- Hf2ZrC2 (space group R-3m): r2SCAN-L unit cell volume (hexagonal axes) 227.3 Å³, number of atoms in the cell 15
- ordered Ba₀.₅Ca₀.₅WO₄ (space group I-4, No. 82): DFT-PBEsol unit cell volume (24 atoms) 355.7 Å³, volume per atom 14.82 Å³
- Ga<sub>3</sub>HgAgBa (space group P6<sub>3</sub>/mmc): PET-MAD-S 1.6 (machine-learned potential) unit cell volume 275.0 Å³, number of atoms in the cell 12
- La2PtAl (space group Amm2): DFT-PBEsol unit cell volume (Z = 2) 207.3 Å³
- Ga<sub>10</sub>ZnPdTi<sub>4</sub> (space group P4/mmm): DFT-r2SCAN unit cell volume (16 atoms) 242.6 Å³
- CdAg<sub>2</sub>SiTe<sub>4</sub> (space group I-42m): DFT-HSE06 unit cell volume 506.3 Å³, number of formula units Z 2, volume per atom 31.65 Å³
- beta-SrHN: DFT-r2SCAN unit cell volume 166.3 Å³, number of formula units Z 4
- Cd<sub>2</sub>Mg<sub>2</sub>SeTe<sub>3</sub> (space group Amm2): r2SCAN0 unit cell volume 514.4 Å³, number of formula units Z 2